## (NO2)H4F5 (space group I-4)
r²SCAN+rVV10, harmonic results
zero-point energy EZP from r2SCAN phonons: 144.6 meV atom⁻¹
vibrational entropy S_vib at 298 K (r2SCAN): 258 J/(mol K)

## Pa2BaO6 (space group P4/mmm, #123)
r²SCAN, harmonic results
zero-point energy EZP from r2SCAN phonons: 48.0 meV atom⁻¹
vibrational entropy S_vib at 298 K (r2SCAN): 241.2 J/(mol K)
molar heat capacity at constant volume at 298 K (harmonic, r²SCAN): 192.6 J/(mol K)